r2SCAN shifted to the HSE06 gap gives La₅O₄F₇ (space group No. 5) an onset of direct absorption at 1 per μm of 6.72 eV, a calculated onset above band gap of 0.27 eV, an onset of direct absorption at 10 per μm of 6.97 eV, a direct absorption at 589 nm of 0.00 per μm and an efficiency of an ideal solar cell 0.5 μm thick by direct absorption of 0.0 %. r2SCAN+U+rVV10 shifted to the HSE06 gap gives Mn₃ZnO₁₀ (space group No. 2) an onset of direct absorption at 1 per μm of 3.69 eV, a calculated onset above band gap of 0.02 eV, an onset of direct absorption at 10 per μm of 4.40 eV, a direct absorption at 589 nm of 0.00 per μm and an efficiency of an ideal solar cell 0.5 μm thick by direct absorption of 0.5 %. r2SCAN+rVV10 shifted to the HSE06 gap gives C₁₄H₁₀MnN₆Ni (space group No. 12) an onset of direct absorption at 1 per μm of 3.49 eV, a calculated onset above band gap of 0.00 eV, an onset of direct absorption at 10 per μm of 4.45 eV, a direct absorption at 589 nm of 0.00 per μm and an efficiency of an ideal solar cell 0.5 μm thick by direct absorption of 1.3 %. r2SCAN+rVV10 shifted to the HSE06 gap predicts that SrCa5Se6 (space group C2/m) has an onset of direct absorption at 1 per μm of 3.86 eV, a calculated onset above band gap of 0.88 eV, an onset of direct absorption at 10 per μm of 3.99 eV, a direct absorption at 589 nm of 0.00 per μm and an efficiency of an ideal solar cell 0.5 μm thick by direct absorption of 0.1 %. r2SCAN shifted to the HSE06 gap gives LiMgAsO4 (space group Cmcm) an onset of direct absorption at 1 per μm of 5.71 eV, a calculated onset above band gap of 0.26 eV, an onset of direct absorption at 10 per μm of 6.78 eV, a direct absorption at 589 nm of 0.00 per μm and an efficiency of an ideal solar cell 0.5 μm thick by direct absorption of 0.0 %. r2SCAN+rVV10 shifted to the HSE06 gap predicts that SrAs2O4 (space group C2) has an onset of direct absorption at 1 per μm of 5.21 eV, a calculated onset above band gap of 0.11 eV, an onset of direct absorption at 10 per μm of 5.48 eV, a direct absorption at 589 nm of 0.00 per μm and an efficiency of an ideal solar cell 0.5 μm thick by direct absorption of 0.0 %. r2SCAN+rVV10 shifted to the HSE06 gap predicts that Ag₂LiCsCl₄ (space group No. 121) has an onset of direct absorption at 1 per μm of 4.10 eV, a calculated onset above band gap of 0.90 eV, an onset of direct absorption at 10 per μm of 4.99 eV, a direct absorption at 589 nm of 0.00 per μm and an efficiency of an ideal solar cell 0.5 μm thick by direct absorption of 0.0 %. r2SCAN+U shifted to the HSE06 gap gives MnCaBaF₇ (space group No. 14) an onset of direct absorption at 1 per μm of 3.96 eV, a calculated onset above band gap of 0.04 eV, an onset of direct absorption at 10 per μm of 7.03 eV, a direct absorption at 589 nm of 0.00 per μm and an efficiency of an ideal solar cell 0.5 μm thick by direct absorption of 0.0 %. r2SCAN+rVV10 shifted to the HSE06 gap predicts that C11H13N5O5 (space group P1) has an onset of direct absorption at 1 per μm of 4.06 eV, a calculated onset above band gap of 0.00 eV, an onset of direct absorption at 10 per μm of 4.47 eV, a direct absorption at 589 nm of 0.00 per μm and an efficiency of an ideal solar cell 0.5 μm thick by direct absorption of 0.0 %. r2SCAN+rVV10 shifted to the HSE06 gap gives Sn₂OF₂ (space group No. 12) an onset of direct absorption at 1 per μm of 3.28 eV, a calculated onset above band gap of 0.15 eV, an onset of direct absorption at 10 per μm of 3.81 eV, a direct absorption at 589 nm of 0.00 per μm and an efficiency of an ideal solar cell 0.5 μm thick by direct absorption of 2.3 %. r2SCAN+rVV10 shifted to the HSE06 gap predicts that C₃H₁₀N₉NaO₅ (space group No. 7) has an onset of direct absorption at 1 per μm of 4.18 eV, a calculated onset above band gap of 0.11 eV, an onset of direct absorption at 10 per μm of 4.18 eV, a direct absorption at 589 nm of 0.00 per μm and an efficiency of an ideal solar cell 0.5 μm thick by direct absorption of 0.0 %. r2SCAN shifted to the HSE06 gap gives MoBa₃O₆ (space group No. 148) an onset of direct absorption at 1 per μm of 3.96 eV, a calculated onset above band gap of 0.19 eV, an onset of direct absorption at 10 per μm of 4.24 eV, a direct absorption at 589 nm of 0.00 per μm and an efficiency of an ideal solar cell 0.5 μm thick by direct absorption of 0.1 %. r2SCAN+rVV10 shifted to the HSE06 gap gives C₁₄H₁₃N₃OS (space group No. 2) an onset of direct absorption at 1 per μm of 3.71 eV, a calculated onset above band gap of 0.28 eV, an onset of direct absorption at 10 per μm of 4.06 eV, a direct absorption at 589 nm of 0.00 per μm and an efficiency of an ideal solar cell 0.5 μm thick by direct absorption of 0.7 %. r2SCAN+rVV10 shifted to the HSE06 gap gives C₁₀H₅BrCl₂N₂ (space group No. 4) an onset of direct absorption at 1 per μm of 4.44 eV, a calculated onset above band gap of 0.01 eV, an onset of direct absorption at 10 per μm of 4.78 eV, a direct absorption at 589 nm of 0.00 per μm and an efficiency of an ideal solar cell 0.5 μm thick by direct absorption of 0.0 %. r2SCAN+rVV10 shifted to the HSE06 gap gives SnZnRb₂Se₄ (space group No. 121) an onset of direct absorption at 1 per μm of 2.83 eV, a calculated onset above band gap of 0.07 eV, an onset of direct absorption at 10 per μm of 3.20 eV, a direct absorption at 589 nm of 0.00 per μm and an efficiency of an ideal solar cell 0.5 μm thick by direct absorption of 6.4 %. r2SCAN shifted to the HSE06 gap gives Pd₃MgLi₂O₈ (space group No. 166) an onset of direct absorption at 1 per μm of 3.09 eV, a calculated onset above band gap of 0.19 eV, an onset of direct absorption at 10 per μm of 3.72 eV, a direct absorption at 589 nm of 0.00 per μm and an efficiency of an ideal solar cell 0.5 μm thick by direct absorption of 4.1 %. r2SCAN+U shifted to the HSE06 gap gives K₃CeP₂O₈ (space group No. 11) an onset of direct absorption at 1 per μm of 6.68 eV, a calculated onset above band gap of 1.85 eV, an onset of direct absorption at 10 per μm of 7.93 eV, a direct absorption at 589 nm of 0.00 per μm and an efficiency of an ideal solar cell 0.5 μm thick by direct absorption of 0.0 %. r2SCAN shifted to the HSE06 gap predicts that NaTlSiF6 (space group P312) has an onset of direct absorption at 1 per μm of 6.87 eV, a calculated onset above band gap of 0.17 eV, an onset of direct absorption at 10 per μm of 6.91 eV, a direct absorption at 589 nm of 0.00 per μm and an efficiency of an ideal solar cell 0.5 μm thick by direct absorption of 0.0 %. r2SCAN shifted to the HSE06 gap gives Sn₂Ca₃Si₄O₁₄ (space group No. 15) an onset of direct absorption at 1 per μm of 4.53 eV, a calculated onset above band gap of 0.18 eV, an onset of direct absorption at 10 per μm of 4.66 eV, a direct absorption at 589 nm of 0.00 per μm and an efficiency of an ideal solar cell 0.5 μm thick by direct absorption of 0.0 %.